First-principles data

| crystal | symmetry | functional | highest NQR transition frequency for O [MHz] |
|---|---|---|---|
| CaRh2O4 | Fd-3m | r²SCAN | 1.05 |